Simulation summary

We ran r2SCAN+U on tetragonal PbVO$_{3}$ (600 K) and found that its 50% quantile of the κ$_{L}$-weighted phonon frequency distribution is 49 cm^-1 and its 90% quantile of the κ$_{L}$-weighted phonon frequency distribution is 303 cm^-1.
When Ta$_{3}$SeBr$_{6}$Cl (P3m1) is calculated with DFT (r2SCAN), the non-SOC r2SCAN band gap is 0.95 eV.
We ran DFT (r2SCAN) on Y$_{2}$PdSi$_{2}$ (C2/m) and found that its D(E$_{F}$) is 0.39 per eV per atom.
We ran r2SCAN+rVV10 on Rb₂LiAsS₄ (No. 70) and found that its E$_{form}$ is -1.00 eV per atom.
We ran DFT (r2SCAN) on LuCu$_{2}$O$_{4}$ (C2/c) and found that its O a-axis RMS displacement at 298 K is 0.076 Å, its square root of the b-axis mean-square displacement of O at 298 K is 0.065 Å and its r.m.s. amplitude of thermal vibration of O along the c-axis at T = 298 K is 0.075 Å.
When KInO$_{2}$ (R$\bar{3}$m) is calculated with DFT (r2SCAN), the E$_{form}$ is -1.82 eV per atom.
We ran hybrid DFT (HSE06) on olivine-type Ca$_{2}$GeS$_{4}$ and found that its computed min. direct gap is 3.75 eV and its computed band gap including spin-orbit coupling is 3.68 eV.
We ran DFT (r2SCAN) on Cu3Si (Cmcm) and found that its D(E$_{F}$) is 0.25 per eV per atom.
When EuMgCdTl (F$\bar{4}$3m) is calculated with DFT (r2SCAN), the net magnetization is 0.00 μB per atom.
When a film of C2/c Ta$_{2}$O$_{5}$ (100) on Pmc2$_{1}$ InGaN$_{2}$ (010) [wurtzite (10-10)] is calculated with r2SCAN+rVV10, the work of separation (WoS) is 1.28 J/m2, the minimum interfacial distance is 2.12 Å and the interface dipole Δ is 1.06 eV.
When Sr5Al2As6 (Pbam) is calculated with r2SCAN+rVV10 shifted to the HSE06 gap, the computed blueshift of the absorption onset from the bandgap is 0.64 eV, the absorption threshold for vertical transitions at α = 10 μm⁻¹ is 2.20 eV, the absorption coefficient at 589 nm from direct transitions is 8.9 per μm and the theoretical maximum power conversion efficiency of a 0.5 μm thick solar cell from direct absorption is 17.4 %.
We ran DFT (r2SCAN) on CrCo2Ir (Cmcm) and found that its Cr spin moment magnitude (with SOC) is 2.67 Bohr magnetons, its Co spin moment magnitude (with SOC) is 1.75 Bohr magnetons, its Ir spin moment magnitude (with SOC) is 0.53 Bohr magnetons and its total spin magnetization with SOC is 0.95 μB per formula unit.
When BaPbCu$_{4}$O$_{6}$ (C2/m) is calculated with vdW-DF3-opt2, the atomic volume is 14.3 Å3/atom.
When Ti$_{2}$MoC$_{3}$ (Pnma) is calculated with DFT (r2SCAN), the atomic volume is 10.2 Å3/atom.
We ran r2SCAN with HSE06 band edges on a tellurium antisite on the indium site (Te$_\text{In}$) in Rb$_{2}$In$_{2}$(Te$_{4}$O$_{10}$)(TeO$_{3}$)$_{2}$ (P$\bar{1}$) (Wyckoff 1f, x = 0.5, y = 0, z = 0.5) (remark: further charges may be stable) and found that its emission FWHM at 300 K for electron capture in charge state +3 is 0.69 eV.
When Ta3SiC2 (P63/mmc) is calculated with DFT (r2SCAN), the modulus of rigidity is 102 GPa, the Young's modulus E is 271 GPa, the Poisson's ratio ν is 0.33, the D$_{calc}$ is 12.9 g/cm3, the bulk modulus (K) is 265 GPa and the universal anisotropy index A^U is 1.6.